Hf2TiN2 (C2/m)
functional: PBEsol+DMFT
electronic heat capacity coefficient γ: 3.950 mJ/(mol K²)

gamma′-Ni3Al
functional: PBEsol+DMFT
electronic heat capacity coefficient γ: 21.192 mJ/(mol K²)
measured: Sommerfeld coefficient = 10.74 ×10⁻⁴ k_B/K per atom for Ni3Al (Cu3Au type, zero field, fit with spin-fluctuation term, low-temperature heat capacity)

TiWCo3Pt3 (P-4m2)
functional: PBEsol+DMFT
electronic heat capacity coefficient γ: 56.088 mJ/(mol K²)

CoPd (P4/nmm)
functional: PBEsol+DMFT
electronic heat capacity coefficient γ: 63.08 mJ/(mol K²)

VFeRhPt (Pmmm), +1% uniaxial strain along [001]
functional: PBEsol+DMFT
electronic heat capacity coefficient γ: 33.548 mJ/(mol K²)

RhSn (Pnma), -2.4% biaxial strain in the (100) plane
functional: PBEsol+DMFT
electronic heat capacity coefficient γ: 2.000 mJ/(mol K²)

WNi2Si3 (Pmc21), +1.5% (100) biaxial strain
functional: PBEsol+DMFT
electronic heat capacity coefficient γ: 3.978 mJ/(mol K²)

BaPdSbO6 (P312), (11-20) facet, 5.3 Å thick film
functional: PBEsol+DMFT
electronic heat capacity coefficient γ: 11.727 mJ/(mol K²)

AuNi3 (Pm-3m)
functional: PBEsol+DMFT
electronic heat capacity coefficient γ: 78.04 mJ/(mol K²)

HfNiSi2 (P21/m)
functional: PBEsol+DMFT
electronic heat capacity coefficient γ: 1.660 mJ/(mol K²)

RuPd3Co2 (P3m1)
functional: PBEsol+DMFT
electronic heat capacity coefficient γ: 86.88 mJ/(mol K²)

TaFeIrNi (Pmmm)
functional: PBEsol+DMFT
electronic heat capacity coefficient γ: 19.304 mJ/(mol K²)

perovskite LaTiO3 (Pnma)
functional: PBEsol+DMFT
electronic heat capacity coefficient γ: 13.060 mJ/(mol K²)

Hf4RuAlC2 (P-6m2)
functional: PBEsol+DMFT
electronic heat capacity coefficient γ: 10.088 mJ/(mol K²)

TiSiP (P4/nmm)
functional: PBEsol+DMFT
electronic heat capacity coefficient γ: 2.652 mJ/(mol K²)

V2NiAl2B2 (Cmmm), -1% (001) biaxial strain
functional: PBEsol+DMFT
electronic heat capacity coefficient γ: 12.208 mJ/(mol K²)